| compound | symmetry | system | theory | result |
|---|---|---|---|---|
| Fe6GaTl | P4/mmm | - | r2SCAN+SOC | electronic DOS in a window of about ±0.2 eV centered on the Fermi energy 0.577 states/eV per atom; highest spin magnetic moment among all atomic sites 2.742 μB; maximum absolute site-resolved orbital moment m_orb 0.064 μB |
| Nb₂Cr₃Mo | R3̄m | +0.5% biaxial strain parallel to (0001) | DFT (PBEsol) | electronic DOS in a window of about ±0.2 eV centered on the Fermi energy 1.233 states/eV per atom; strain energy Es 0.668 meV/atom; average in-plane stress (σxx + σyy)/2 (tensile > 0) 1.313 GPa |
| Zr2Ti3Al | R-3m | - | hybrid DFT (HSE06) | electronic DOS in a window of about ±0.2 eV centered on the Fermi energy 1.203 states/eV per atom |
| Cr2MoVN4 | P-6m2 | (11-20) surface, 5.5 Å film | DFT (r2SCAN) | electronic DOS in a window of about ±0.2 eV centered on the Fermi energy 0.689 states/eV per atom |
| Sc₂CH₂ | P3̄m1 | +1% biaxial strain parallel to (0001) | DFT (r2SCAN) | electronic DOS in a window of about ±0.2 eV centered on the Fermi energy 0.118 states/eV per atom; strain energy Es 1.959 meV/atom; average in-plane stress (σxx + σyy)/2 (tensile > 0) 2.844 GPa |
| ZrPd₂ | I4/mmm | - | DFT (r2SCAN) | electronic DOS in a window of about ±0.2 eV centered on the Fermi energy 0.567 states/eV per atom; avg. Fermi velocity vF 3.932 10⁵ m/s |
| Nb2WAl | P4/mmm | - | SCAN | electronic DOS in a window of about ±0.2 eV centered on the Fermi energy 0.682 states/eV per atom; avg. Fermi velocity vF 3.376 10⁵ m/s |
| NbPd | - | (100) film, about 9 Å thick (on the ordered crystal's own axes) | HSEsol | electronic DOS in a window of about ±0.2 eV centered on the Fermi energy 0.784 states/eV per atom |
| Ti3AsSe3 | P63/m | (11-20) surface, 9.8 Å film | r2SCAN+SOC | electronic DOS in a window of about ±0.2 eV centered on the Fermi energy 0.538 states/eV per atom |
| Y₄Ag(101) | I4/mmm | t_film = 3.5 Å | SOGGA | electronic DOS in a window of about ±0.2 eV centered on the Fermi energy 2.231 states/eV per atom |
| YSi2 | P6/mmm | +3.6% uniaxial strain along [1-100], other dimensions held | DFT (r2SCAN) | electronic DOS in a window of about ±0.2 eV centered on the Fermi energy 0.544 states/eV per atom; avg. Fermi velocity vF 7.283 10⁵ m/s; tension-positive uniaxial stress 3.375 GPa |
| YCuSi(112̄0) | P6̄m2 | t_film = 16.3 Å | DFT (PBEsol) | electronic DOS in a window of about ±0.2 eV centered on the Fermi energy 0.622 states/eV per atom |